Computed values

Task: estimate the DFT (PBEsol) result for NbNiCo4 in F-43m, cubic (lattice fixed to that of NbRhCo4).
Answer: mean NN distance 2.457 angstrom and average Ni-site bond length (16 nearest neighbors) 2.764 angstrom

Q: What does r2SCAN meta-GGA give for a (103) slab of LaZn3Ge in I4mm, tetragonal?
A: The surface energy γ is 1.10 J/m².

Task: estimate the r2SCAN meta-GGA result for In8Sn3 in C2/m, monoclinic.
Answer: absorptive part of the interband relative permittivity at 0.5 eV 112, absorptive part of the interband relative permittivity at 0.75 eV 59, absorptive part of the interband relative permittivity at 1 eV 45, absorptive part of the interband relative permittivity at 1.25 eV 38, absorptive part of the interband relative permittivity at 1.5 eV 38 and absorptive part of the interband relative permittivity at 2 eV 22

Q: What does DFT (PBEsol) give for Cd4HgZnS6 in P3m1, trigonal?
A: The directionally averaged hole effective mass (harmonic mean) is 0.289 m_e.